Calculated properties

We ran r2SCAN+U on Co₃OF₅ (space group #2) and found that its mean-field critical temperature is 337 K and its Weiss temperature is -271 K.